Computed values

Crystal, Symmetry, Theory, Result
monoclinic manganese rhodium selenide (Mn₃Rh₂Se₈), "C2/m, monoclinic", r²SCAN, field gradient Vzz (Rh) 2.43 ×10²¹ V/m²; field gradient's asymmetry (Rh) 0.35
hexagonal BTe₃O₃F₁₅, "P6₃/m, hexagonal", r2SCAN+rVV10, field gradient Vzz (B) 2.35 ×10²¹ V/m²; field gradient's asymmetry (B) 0.00; quadrupole coupling size (B) 2.31 MHz; highest NQR line (B) 1.15 MHz; field gradient Vzz (Te) -4.53 ×10²¹ V/m²; field gradient's asymmetry (Te) 0.29
orthorhombic titanium tungsten antimonide (Ti₈WSb₂), "Immm, orthorhombic", r²SCAN, field gradient Vzz (W) -30.2 ×10²¹ V/m²; field gradient's asymmetry (W) 0.07; field gradient Vzz (Sb) 5.07 ×10²¹ V/m²; field gradient's asymmetry (Sb) 0.95; quadrupole coupling size (Sb) 66.5 MHz; highest NQR line (Sb) 17.7 MHz
orthorhombic NaMgBr₂Cl, "Cmcm, orthorhombic", r²SCAN, field gradient Vzz (Na) -0.15 ×10²¹ V/m²; field gradient's asymmetry (Na) 0.61; quadrupole coupling size (Na) 0.378 MHz; highest NQR line (Na) 0.201 MHz; field gradient Vzz (Mg) 0.152 ×10²¹ V/m²; field gradient's asymmetry (Mg) 0.50